Computed values

HSE06 predicts that Ti2Pt2GaSb (I-42d) has a calculated bandgap of 1.42 eV.

r2SCAN gives Hf2TiCo2Si3 (Cmcm) a density of states at the Fermi level of 0.57 per eV per atom.

r2SCAN predicts that Nb4InS8 (F-43m, cubic) has a reflectance at 450 nm of 37 %, a reflectance at 550 nm of 35 %, a reflectance at 633 nm of 32 % and a reflectance at 650 nm of 31 %.

r2SCAN predicts that ZnHfN2 (R-3m) has a cohesive energy E_c including the spin-orbit interaction of 5.34 eV/atom.

HSE06 gives Ru6ZrSi4 (P-6m2, hexagonal) a calculated bandgap of 0.00 eV.

PBEsol predicts that Ta8Cd (I4/mmm) has a wavenumber of the lowest-lying optical phonon at the Brillouin zone centre (negative if imaginary) of 75.76 1/cm.

r²SCAN+U predicts that a (011)-oriented FeBa2O4 surface (P21/c, monoclinic) (top layer O, then BaO2) has a specific surface energy of 0.66 J/m2.

PBEsol+DMFT gives Ta3V2TiGe3 (Amm2, orthorhombic) (under +2.25% shear between [001] and [100]) a calculated bandgap of 0.00 eV.